DFT results

PET-OMAD-S (machine-learned potential) predicts that Ba4Cl5F3 in P-43m has a conventional cell volume (12 atoms) of 333.3 Å³ and a volume per atom of 27.78 Å³.